Simulation summary

a-WZrB (atomic ratio W:Zr:B = 77:13:10) by r²SCAN (remark: a learned potential made the glass; this method failed its lab check) → κ_e + κ_L at 100 K 2.01 W/m-K, κ_e + κ_L at 150 K 2.85 W/m-K, κ_e + κ_L at 200 K 3.65 W/m-K, κ_e + κ_L at 250 K 4.45 W/m-K, κ_e + κ_L at 400 K 6.89 W/m-K, κ_e + κ_L at 500 K 8.54 W/m-K
a-ZrCuNiNbTi (atomic ratio Zr:Cu:Ni:Nb:Ti = 30:20:20:15:15) by r²SCAN (remark: a learned potential made the glass; this method failed its lab check) → κ_e + κ_L at 600 K 9.75 W/m-K